Simulation summary

With PBE+D3, we obtain for Cd3Be3SSe5 (P3m1) a unit cell volume (Z = 1) of 263.5 Å³. Calculations on trigonal PdThTe2 (P3m1, no. 156) with r2SCAN+rVV10 yield a cell volume V (Z = 1) of 129.2 Å³ and a volume per atom of 32.29 Å³. Calculations on TaMoSe3Te (P3m1) with r2SCAN+D3(BJ) yield a volume of the conventional unit cell of 134.7 Å³ and a number of atoms in the cell of 6. Calculations on Sn2ZrPbO6 (P4mm) with r2SCAN yield a unit cell volume (10 atoms) of 141.5 Å³. With PBEsol, we obtain for NaBiS2 (R-3m) a cell volume (hexagonal axes) of 281.4 Å³, a number of formula units Z of 3 and a volume per atom of 23.45 Å³. Calculations on rhombohedral Sn6H12N3OP (R3m, no. 160) with rVV10 yield a unit cell volume (hexagonal axes, 69 atoms) of 1125 Å³. With r2SCAN, we obtain for MgZr2O2N2 (F-43m) a unit cell volume (56 atoms) of 742.0 Å³. With r2SCAN, we obtain for L21 FeCo2Ge a cell volume V of 185.4 Å³, a number of formula units Z of 4 and a volume per atom of 11.59 Å³. With r2SCAN+rVV10, we obtain for monoclinic AlNbMoO7 (P2/c, no. 13) a cell volume V of 431.2 Å³, a number of formula units Z of 4 and a volume per atom of 10.78 Å³. Calculations on C15 ZrV2 (Fd-3m, no. 227) with HSE06 yield a conventional cell volume of 387.0 Å³ and a number of atoms in the cell of 24. Calculations on Mg4LaIr2 (P42/mnm) with PBEsol yield a cell volume of 281.0 Å³ and a number of atoms in the cell of 14. With MACE-MPA-0 (machine-learned potential), we obtain for hexagonal CaAgP (P6_3/mmc, no. 194) a volume of the conventional unit cell (6 atoms) of 127.3 Å³ and a volume per atom of 21.22 Å³. Calculations on monoclinic C10H4N4S4 (P2_1/c, no. 14) with rVV10 yield a cell volume (44 atoms) of 559.9 Å³. Calculations on rhombohedral BaAl2Sb2O7 (R32, no. 155) with HSE06 yield a cell volume (hexagonal axes) of 623.5 Å³ and a number of atoms in the cell of 36. With r2SCAN, we obtain for NiInSn (F-43m) a volume of the unit cell of 234.7 Å³ and a number of atoms in the cell of 12. Calculations on hexagonal IrCuZn4Si2 (P-6m2, no. 187) with PBEsol yield a unit cell volume of 113.4 Å³, a number of formula units Z of 1 and a volume per atom of 14.17 Å³. Calculations on CaCuSn2 (Immm) with r2SCAN yield a unit cell volume (32 atoms) of 755.8 Å³. With r2SCAN, we obtain for tetragonal Li2SrGeSe4 (I-42m, no. 121) a cell volume of 389.7 Å³, a number of atoms in the cell of 16 and a volume per atom of 24.36 Å³. With BEEF-vdW, we obtain for tetragonal Hg4Cu (I4/mmm, no. 139) (remark: doubtful: it relaxed to a cell whose proportions differ from the given one's by over 8%) a volume of the conventional unit cell (10 atoms) of 258.4 Å³. Calculations on hexagonal KScPo2 (P6_3/mmc, no. 194) with PBEsol yield a volume of the unit cell (Z = 2) of 271.0 Å³. With BEEF-vdW, we obtain for Mn2O3 (Pbca) a cell volume (80 atoms) of 867.2 Å³ and a volume per atom of 10.84 Å³. With PBEsol, we obtain for tetragonal Cs5CoSeO2 (P4/mmm, no. 123) a unit cell volume (Z = 1) of 314.8 Å³. Calculations on monoclinic Sc6C2O2N (C2/m, no. 12) with r2SCAN yield a unit cell volume (Z = 2) of 285.8 Å³ and a volume per atom of 12.99 Å³. With r2SCAN+SOC, we obtain for monoclinic Au2B2S2TeSe (C2, no. 5) a unit cell volume of 303.0 Å³ and a number of atoms in the cell of 16. Calculations on orthorhombic TiSiO4 (Cmmm, no. 65) with revPBE yield a unit-cell volume of 114.8 Å³, a number of atoms in the cell of 12 and a volume per atom of 9.568 Å³. With r2SCAN+rVV10, we obtain for triclinic C26H26Br2N4O2 (P-1, no. 2) a conventional cell volume (Z = 1) of 580.8 Å³. With MACE-MPA-0 (machine-learned potential), we obtain for Ti5N (C2/c) a unit cell volume of 359.3 Å³ and a number of atoms in the cell of 24. Calculations on LaCuGa2Al4 (P4/mmm) with HSE06 yield a conventional cell volume (Z = 1) of 149.6 Å³ and a volume per atom of 18.70 Å³. With PBEsol, we obtain for triclinic CsScGeBr3Cl3 (P1, no. 1) a conventional cell volume (9 atoms) of 315.6 Å³. Calculations on monoclinic HfO2 (P21/c) with MACE-MPA-0+D3(BJ) (machine-learned potential) yield a unit cell volume (12 atoms) of 138.8 Å³. With HSE06+D3, we obtain for triclinic In2TeS5 (P-1, no. 2) a cell volume V of 744.6 Å³ and a number of formula units Z of 4. Calculations on Ca2Zn2ThSi3O12 (I41/acd) with r2SCAN yield a unit cell volume of 1826 Å³ and a number of formula units Z of 8.